CuAgO₂ (C2/m, monoclinic) | r2SCAN+SOC (remark: The undoped crystal's own electrons and holes change the coefficient by 10 μV/K or more up to 10²⁰ per cm³ at 300 K, up to 10²¹ at 600 K and up to 10²¹ at 900 K, and the second set's often at heavier doping and lower temperature too. Those values, of which some even have their sign reversed, hang on the overlap, and on giving electrons and holes the same relaxation time. r2SCAN can close a real gap. HSE06 gives these bands a gap of 0.83 eV) | 300 K conductivity-to-relaxation-time ratio (undoped) 9.9 ×10¹⁸ per Ω m s | 600 K conductivity-to-relaxation-time ratio (undoped) 23 ×10¹⁸ per Ω m s | 900 K conductivity-to-relaxation-time ratio (undoped) 37 ×10¹⁸ per Ω m s
Au₂CaS₂ (I4₁/amd, tetragonal) | DFT (r2SCAN) | ratio of bulk modulus to shear modulus 3.06 | compressional wave velocity 3.01 km s⁻¹ | transverse elastic wave velocity v_t 1.44 km s⁻¹ | Debye velocity 1.62 km s⁻¹ | T_D 171 K | κ_min 0.41 W m⁻¹ K⁻¹
Pu₂N₂Te (I4/mmm, tetragonal) | DFT (r2SCAN) | saturation magnetic polarisation J_s 0.96 T | Fermi-level spin polarization 100 %
C₁₆H₁₉NO₃ (P1̄, triclinic) | r2SCAN+rVV10 | energy separation between the two highest valence bands 0.41 eV
Y₂As (Cmcm, orthorhombic) | r2SCAN+rVV10 | zz component of the As electric-field-gradient tensor in its principal axis system -5.55 ×10²¹ V/m² | arsenic electric field gradient (EFG) asymmetry parameter 0.50 | abs(C_Q) for As 41.8 MHz | As NQR frequency ν_NQR (highest line) 21.7 MHz
Bi₃Pd₂Sr (C2/m, monoclinic) | r2SCAN+rVV10 | L* 81 | CIELAB a* -1 | b* coordinate in CIELAB colour space 7 | C* (CIELAB color) 7
Al₂Ga₂As₂O₉ (Pbam, orthorhombic), O-site vacancy (V_{O}), 2c site (0, 0.5, 0) | r2SCAN with HSE06 band edges | FWHM at 300 K of the luminescence from hole capture by a centre of charge -1 0.61 eV
HfTiCSb (P-3m1) | DFT (r2SCAN) | plasma frequency 4.61 eV | √⟨v_F²⟩ 4.75 ×10⁵ m/s | figure of merit ρ_0λ 11.8 ×10⁻¹⁶ Ω m² | minimum unscreened plasma frequency 3.45 eV | largest principal plasma frequency 5.10 eV | product of resistivity and electron mean free path along the most favourable axis 9.56 ×10⁻¹⁶ Ω m²
NbOBr2 (C2/m) | DD-r2SCANH | computed lowest direct bandgap 2.162 eV
ZrGa₂Br₆ (P2₁/c, monoclinic) | r2SCAN+rVV10 | energy above the convex hull 27 meV per atom | cohesive energy of the solid 3.46 eV atom⁻¹ | crystal density 4.34 g/cm^3
VRh4Zn2Ga (P4/mmm) | DFT (r2SCAN) | modulus of rigidity (G) 82.4 GPa | Young's modulus of elasticity 220 GPa | Poisson ratio 0.33 | crystal density 10.3 g/cm^3 | bulk modulus under hydrostatic loading 220 GPa | Ranganathan–Ostoja-Starzewski anisotropy index 0.51
Tm₂SrO₄ (Pnma, orthorhombic) | DFT (r2SCAN) | α_e 2.57 | polaronic binding energy of a conduction electron 173 meV | electron effective mass including polaronic renormalisation 1.2 m₀ | Frohlich coupling strength for holes 4.52 | stabilisation energy of the hole polaron 314 meV | effective longitudinal optical phonon frequency 65 meV
orthorhombic Co₂Si(100)/cubic CoAl(110) interface | r2SCAN+rVV10 | separation work 3.97 J m⁻² | d_min (film–substrate) 2.17 Å | work function difference (Co₂Si minus CoAl) -0.59 eV
TiHf₅ (P6̄2m, hexagonal) | DFT (r2SCAN) | reflectance (λ = 450 nm) 55 % | reflectance (λ = 550 nm) 58 % | reflectance (λ = 633 nm) 56 % | reflectance (λ = 650 nm) 55 %
PtFe₄Ta (F4̄3m, cubic) | DFT (r2SCAN) | unsigned on-site spin magnetic moment (Ta, w/ SOC) 0.63 μ_B | unsigned on-site spin magnetic moment (Fe, w/ SOC) 2.57 μ_B | unsigned on-site spin magnetic moment (Pt, w/ SOC) 0.26 μ_B | net spin moment μ_S from a spin-orbit calculation 9.26 μB per formula unit
stannite Cu2CdSiTe4 (I-42m), Cd on Cu's site, in the growth that favours it most | r2SCAN+rVV10 with HSE06 band edges | formation energy (E_F = E_g/2) 0.73 eV